DFT results

* famatinite-type InGa3P4 in I-42m, on the lattice of InAl3P4: GGA-PBEsol mean nearest-neighbour distance 2.386 Å, average distance from the Ga site to its 4 nearest neighbors 2.373 Å
* orthorhombic MnFe3 in Cmmm, (010) surface, 4.0 Å film: GGA-PBE (remark: doubtful) surface energy γ 2.40 J/m^2
* orthorhombic La2(SO4)3 in C222: r2SCAN meta-GGA crystal density 3.31 g cm⁻³, E_hull (compound itself excluded from the hull) 58 meV/atom, cohesive energy Ec 5.27 eV per atom; vs experiment: La2(SO4)3 (orthorhombic): density 3.6 g/cm³
* cubic TaIr3 in Pm-3n: GGA-PBE net spin moment 0.00 μ_B/atom
* hexagonal Hf3Ir5Cu in P-62m: r2SCAN meta-GGA net spin moment 0.00 μ_B/atom
* VWSi2C4 in P3m1, 2 + 2 superlattice: vdW-DF-cx DOS within ~0.4 eV of EF 0.486 states/eV per atom
* KZn2ScTe4 in C2/m: r2SCAN meta-GGA volume per atom 32.2 Å³/atom
* hexagonal VMoN2 in P-6m2: GGA-PBE net spin moment 0.00 μ_B/atom